First-principles data

crystal  symmetry  method  result  experiment
triclinic HfTe<sub>4</sub>Cl<sub>6</sub>  P-1, #2  r²SCAN+rVV10  energy separation between the two highest valence bands 0.04 eV  -
monoclinic Sn<sub>5</sub>S<sub>6</sub>  C2/m, #12  hybrid DFT (HSE06)  calculated E<sub>gap</sub> 0.0 eV  -
I-4 ZnIn2Te4(100) on Cmcm SnSe(010)  -  r²SCAN+rVV10  ideal work of separation (W<sub>sep</sub>) 0.211 J/m²; minimum interfacial distance 3.60 Å; interfacial dipole energy -0.0658 eV  -
cubic UIr<sub>3</sub>  Pm-3m, #221  DFT (r2SCAN)  calculated E<sub>gap</sub> with SO coupling 0.00 eV  band gap = 0 eV (AuCu3 type, a metal, no gap)
monoclinic BaP<sub>2</sub>  Pc, #7  r²SCAN+rVV10  E_above_hull 0.0 meV/atom; cohesive energy 4.12 eV/atom; ρ 4.14 g/cc  -
orthorhombic iridium diboride  Pmmn, #59  DFT (PBEsol)  calculated E<sub>gap</sub> 0.0 eV  -
hexagonal CuBe<sub>3</sub>AlO<sub>5</sub>  P6<sub>3</sub>mc, #186  r²SCAN, quasi-harmonic to first order  average linear CTE at 300 K (r2SCAN) 5.2 10⁻⁶/K; average linear thermal expansion coefficient from 300 to 1000 K calculated with r2SCAN 7.9 10⁻⁶/K; r2SCAN Grüneisen parameter γ at 300 K 1.02; isochoric temperature derivative of pressure at 300 K from r2SCAN 3.14 MPa/K  -
tetragonal CoTiTaO<sub>6</sub>  P4<sub>2</sub>nm, #102  r²SCAN+U  atomic volume 10 Å³/atom  -